First-principles data

orthorhombic Al2CuKS3Se (Ama2) by r2SCAN+rVV10 → conventional cell volume 759.4 Å³, number of formula units Z 4, volume per atom 23.73 Å³